Computed values

Sn4Se3Te (space group Cmmm) / mBEEF / formation energy: -0.28 eV/atom
Sn5In6 (space group C2/m) / r²SCAN / formation energy: 0.07 eV/atom
Ta2Zr2GeSi (space group P4mm) / r²SCAN / formation energy: -0.30 eV/atom
B-Ta2O5 (space group C2/c) / TPSS (remark: doubtful: it includes the strain energy of another functional's geometry) / formation energy: -2.81 eV/atom [observed: Ta2O5 (phase not stated): formation enthalpy -2048 kJ/mol (298 K)]